DFT results

| formula | functional | result |
|---|---|---|
| P63/m Ba4Ta2O9(0001) on R-3m Ca2Pt3O8(0001) | r2SCAN+rVV10 with HSE06 band edges | valence-band offset (Ba$_4$Ta$_2$O$_9$ minus Ca$_2$Pt$_3$O$_8$) -1.10 eV; conduction-band offset (Ba$_4$Ta$_2$O$_9$ minus Ca$_2$Pt$_3$O$_8$) 1.53 eV |
| orthorhombic Ta$_3$N$_5$ (001) deposited on trigonal MgBr$_2$ (0001) | r2SCAN+rVV10 with HSE06 band edges | valence-band offset (Ta$_3$N$_5$ minus MgBr$_2$) 3.08 eV; conduction-band offset (Ta$_3$N$_5$ minus MgBr$_2$) -0.143 eV |
| hexagonal MoS$_2$ (0001) deposited on orthorhombic Sr$_2$Sn (101) | r2SCAN+rVV10 with HSE06 band edges | valence-band offset (MoS$_2$ minus Sr$_2$Sn) -0.709 eV; conduction-band offset (MoS$_2$ minus Sr$_2$Sn) 0.209 eV |
| tetragonal SrO$_2$ (001) deposited on tetragonal Sr$_2$TiO$_4$ (001) | r2SCAN+rVV10 with HSE06 band edges | valence-band offset (SrO$_2$ minus Sr$_2$TiO$_4$) -0.75 eV; conduction-band offset (SrO$_2$ minus Sr$_2$TiO$_4$) 0.42 eV |